[GGA-PBEsol] GaIn2Ba8 [C2/m, no. 12]: ρ_calc = 5.00 g/cm3, energy relative to competing phases = 14 meV atom⁻¹, Fermi-level density of states = 0.95 per eV per atom